Computed values

compound  symmetry  theory  result
hexagonal La-Au-Al-Sn compound La3AuAl3Sn2  P-62m  r²SCAN  La 5d contribution to N(EF) in states per eV per La atom 0.68; La 4f contribution to N(EF) in states per eV per La atom 0.083; Au 5d contribution to N(EF) in states per eV per Au atom 0.17; Al 3p contribution to N(EF) in states per eV per Al atom 0.28; Sn 5s contribution to N(EF) in states per eV per Sn atom 0.023; Sn 5p contribution to N(EF) in states per eV per Sn atom 0.29
MgNiSn  Pnma  r²SCAN  Ni 3d contribution to N(EF) in states per eV per Ni atom 0.47; Sn 5s contribution to N(EF) in states per eV per Sn atom 0.047; Sn 5p contribution to N(EF) in states per eV per Sn atom 0.51
hexagonal Mg-Zn compound Mg3Zn4  P63/m  r²SCAN  Zn 3d contribution to N(EF) in states per eV per Zn atom 0.005
orthorhombic lanthanum rhodium phosphide La2Rh7P4  Pmn21  r²SCAN  La 5d contribution to N(EF) in states per eV per La atom 0.37; La 4f contribution to N(EF) in states per eV per La atom 0.064; Rh 4d contribution to N(EF) in states per eV per Rh atom 0.51; P 3p contribution to N(EF) in states per eV per P atom 0.26
rhombohedral ordered SrMg1.5Cd0.5  R-3m  r²SCAN  Sr 4d contribution to N(EF) in states per eV per Sr atom 1.18; Cd 4d contribution to N(EF) in states per eV per Cd atom 0.006
tetragonal Ca-Pd-Sn compound CaPd12Sn3  P4/mmm  r²SCAN  Ca 3d contribution to N(EF) in states per eV per Ca atom 0.17; Pd 4d contribution to N(EF) in states per eV per Pd atom 0.39; Sn 5s contribution to N(EF) in states per eV per Sn atom 0.057; Sn 5p contribution to N(EF) in states per eV per Sn atom 0.14
orthorhombic strontium phosphide Sr5P9  Fdd2  r²SCAN  Sr 4d contribution to N(EF) in states per eV per Sr atom 0.15; P 3p contribution to N(EF) in states per eV per P atom 0.27
Y2CuSi3  P6/mmm  r²SCAN  Y 4d contribution to N(EF) in states per eV per Y atom 0.63; Cu 3d contribution to N(EF) in states per eV per Cu atom 0.084; Si 3p contribution to N(EF) in states per eV per Si atom 0.092
rhombohedral Ba-La-Pt compound BaLa2Pt9  R-3m  r²SCAN  Ba 5d contribution to N(EF) in states per eV per Ba atom 0.31; La 5d contribution to N(EF) in states per eV per La atom 0.31; La 4f contribution to N(EF) in states per eV per La atom 0.047; Pt 5d contribution to N(EF) in states per eV per Pt atom 0.64
monoclinic Y4Sb2PS  P2/m  r²SCAN+rVV10  Y 4d contribution to N(EF) in states per eV per Y atom 0.37; Sb 5s contribution to N(EF) in states per eV per Sb atom 0.002; Sb 5p contribution to N(EF) in states per eV per Sb atom 0.097; P 3p contribution to N(EF) in states per eV per P atom 0.059; S 3p contribution to N(EF) in states per eV per S atom 0.043
tetragonal Zr-Ni-Al compound Zr5Ni2Al  I4/mmm  r²SCAN  Zr 4d contribution to N(EF) in states per eV per Zr atom 0.84; Ni 3d contribution to N(EF) in states per eV per Ni atom 0.50; Al 3p contribution to N(EF) in states per eV per Al atom 0.16
Y6ZnSi2  Immm  r²SCAN  Y 4d contribution to N(EF) in states per eV per Y atom 0.66; Zn 3d contribution to N(EF) in states per eV per Zn atom 0.015; Si 3p contribution to N(EF) in states per eV per Si atom 0.15
Ti4MnPt5  Pmmm  r²SCAN  Ti 3d contribution to N(EF) in states per eV per Ti atom 0.93; Mn 3d contribution to N(EF) in states per eV per Mn atom 0.34; Pt 5d contribution to N(EF) in states per eV per Pt atom 0.22
orthorhombic thulium rhodium boride TmRhB4  Pbam  r²SCAN  Tm 5d contribution to N(EF) in states per eV per Tm atom 0.24; Rh 4d contribution to N(EF) in states per eV per Rh atom 0.46; B 2p contribution to N(EF) in states per eV per B atom 0.13
orthorhombic V-Cr-Al compound V4CrAl3  Pmmm  r²SCAN  V 3d contribution to N(EF) in states per eV per V atom 0.80; Cr 3d contribution to N(EF) in states per eV per Cr atom 0.83; Al 3p contribution to N(EF) in states per eV per Al atom 0.16
cubic Laves phase LaMg2  -  r²SCAN  La 5d contribution to N(EF) in states per eV per La atom 1.42; La 4f contribution to N(EF) in states per eV per La atom 0.12
Ag2GaSe3  Cc  r²SCAN+rVV10  Ag 4d contribution to N(EF) in states per eV per Ag atom 0.40; Ga 4s contribution to N(EF) in states per eV per Ga atom 0.008; Ga 4p contribution to N(EF) in states per eV per Ga atom 0.040; Se 4p contribution to N(EF) in states per eV per Se atom 0.83
Heusler Ni2TiSn  -  r²SCAN  Ni 3d contribution to N(EF) in states per eV per Ni atom 0.53; Ti 3d contribution to N(EF) in states per eV per Ti atom 0.91; Sn 5s contribution to N(EF) in states per eV per Sn atom 0.014; Sn 5p contribution to N(EF) in states per eV per Sn atom 0.20
TaSbS4  P2/m  r²SCAN+rVV10  Ta 5d contribution to N(EF) in states per eV per Ta atom 0.52; Sb 5s contribution to N(EF) in states per eV per Sb atom 0.057; Sb 5p contribution to N(EF) in states per eV per Sb atom 0.015; S 3p contribution to N(EF) in states per eV per S atom 0.068
monoclinic gold antimonide AuSb  Cm  r²SCAN  Au 5d contribution to N(EF) in states per eV per Au atom 0.085; Sb 5s contribution to N(EF) in states per eV per Sb atom 0.033; Sb 5p contribution to N(EF) in states per eV per Sb atom 0.43
orthorhombic Ti-Pd-Pt compound Ti2Pd2Pt  Cmcm  r²SCAN  Ti 3d contribution to N(EF) in states per eV per Ti atom 0.89; Pd 4d contribution to N(EF) in states per eV per Pd atom 0.15; Pt 5d contribution to N(EF) in states per eV per Pt atom 0.26
orthorhombic Zn-Al compound Zn5Al  Cmmm  r²SCAN  Zn 3d contribution to N(EF) in states per eV per Zn atom 0.011; Al 3p contribution to N(EF) in states per eV per Al atom 0.36
tetragonal copper aluminum selenide Cu3AlSe4  I-42m  r²SCAN  Cu 3d contribution to N(EF) in states per eV per Cu atom 0.77; Al 3p contribution to N(EF) in states per eV per Al atom 0.067; Se 4p contribution to N(EF) in states per eV per Se atom 0.87
NiCoRhO4  P4122  r²SCAN+U  Ni 3d contribution to N(EF) in states per eV per Ni atom 0.14; Co 3d contribution to N(EF) in states per eV per Co atom 0.32; Rh 4d contribution to N(EF) in states per eV per Rh atom 1.18; O 2p contribution to N(EF) in states per eV per O atom 0.23